Computed values

We ran r2SCAN meta-GGA on AuCeN [P4/nmm] and found that its formation energy per atom is -1.20 eV atom⁻¹.
We ran r²SCAN+U on HfMnLi₂O₄ [I4̄m2] and found that its formation energy per atom is -2.78 eV atom⁻¹.
We ran BEEF-vdW on CaAs₂S₄ [R3̄m] and found that its formation energy per atom is -0.65 eV atom⁻¹.
We ran r2SCAN meta-GGA on Sr2PdCu [R3m] and found that its formation energy per atom is -0.36 eV atom⁻¹.
When ZnHg₃CdTe₅ [Imm2] is calculated with DFT (PBEsol), the formation energy per atom is -0.23 eV atom⁻¹.
We ran PET-OMat-S (machine-learned potential) on Mo₂CdMgN₄ [P3̄m1] and found that its formation energy per atom is -0.47 eV atom⁻¹.
We ran DFT (PBEsol) on Ti3Fe5RuSi3 [Imm2] and found that its formation energy per atom is -0.80 eV atom⁻¹.
We ran r2SCAN meta-GGA on TiVP [Pnma] and found that its formation energy per atom is -1.18 eV atom⁻¹.
We ran r2SCAN meta-GGA on Ca4Dy2NiAl2O11 [Immm] and found that its formation energy per atom is -3.22 eV atom⁻¹.
When VFeCo6 [P-6m2] is calculated with rVV10 (remark: doubtful), the formation energy per atom is -0.04 eV atom⁻¹.
When zircon scandium vanadate is calculated with GAM, the formation energy per atom is -2.49 eV atom⁻¹.
We ran DFT (PBEsol) on Au₆PdBa₂Si [R3̄m] and found that its formation energy per atom is -0.50 eV atom⁻¹.
We ran DFT-LDA on Hg₂Mg₃Se₅ [R3m] and found that its formation energy per atom is -0.81 eV atom⁻¹.
When IrNiYSi₂ [I4̄m2] is calculated with r2SCAN meta-GGA, the formation energy per atom is -0.99 eV atom⁻¹.
We ran optB86b-vdW on Pb₅Sn₃Ir₄ [P4̄3m] and found that its formation energy per atom is 0.01 eV atom⁻¹.
We ran rVV10 on PdNbTaS₆ [Cm] and found that its formation energy per atom is -0.95 eV atom⁻¹.
We ran PET-OMat-S (machine-learned potential) on Bi₅Ta₃In [P6/mmm] and found that its formation energy per atom is 0.21 eV atom⁻¹.
When hexagonal gadolinia [P3̄m1] is calculated with DFT (PBEsol), the formation energy per atom is -3.56 eV atom⁻¹. In the lab, Gd2O3 (C-type cubic (bixbyite), Ia-3) shows a formation enthalpy of -1830 kJ/mol, or -3.79 eV/atom (298 K).
We ran RPA on Na2O2 [P-62m] (on the r2SCAN structure) and found that its formation energy per atom is -1.31 eV atom⁻¹. Measurements on it find a formation enthalpy of -513.2 kJ/mol (hexagonal, 298 K).
We ran PBEsol+D3(BJ) on Ga₃Ag [P4/mmm] (remark: doubtful: it includes the strain energy of another functional's geometry) and found that its formation energy per atom is -0.02 eV atom⁻¹.
When VTl₃Sb₃Se₈ [R3̄m] is calculated with r²SCAN+rVV10, the formation energy per atom is -0.46 eV atom⁻¹.
We ran r²SCAN+U on Fe3WO6 [Pa-3] and found that its formation energy per atom is -1.77 eV atom⁻¹.
We ran r²SCAN+U on V₂MnBaLi₂O₈ [P3̄] and found that its formation energy per atom is -2.63 eV atom⁻¹.
We ran r2SCAN meta-GGA on Rh₂TiHf₃ [P4/mmm] and found that its formation energy per atom is -0.62 eV atom⁻¹.
We ran r2SCAN meta-GGA on ThVO4Br [C2/m] and found that its formation energy per atom is -3.03 eV atom⁻¹.
We ran HSE06 hybrid DFT on lithium indium telluride [R3̄m] (remark: doubtful: it includes the strain energy of another functional's geometry) and found that its formation energy per atom is -0.63 eV atom⁻¹.
We ran r²SCAN+U on BaVO3 [Cm] and found that its formation energy per atom is -2.89 eV atom⁻¹.
When Hf₃FeMn₂Sb₆ [P3̄1m] is calculated with r2SCAN meta-GGA, the formation energy per atom is -0.37 eV atom⁻¹.
We ran r2SCAN meta-GGA on InPd₄Se₈ [F4̄3m] and found that its formation energy per atom is -0.33 eV atom⁻¹.
When RuMo₂NbN₄ [P3m1] is calculated with r2SCAN meta-GGA, the formation energy per atom is -0.44 eV atom⁻¹.
When FeNi9Cu2 [P4/mmm] is calculated with r2SCAN meta-GGA, the formation energy per atom is -0.01 eV atom⁻¹.
We ran MS2 on AgPt₂Mg₆ [P3̄m1] (remark: doubtful: it includes the strain energy of another functional's geometry) and found that its formation energy per atom is -0.44 eV atom⁻¹.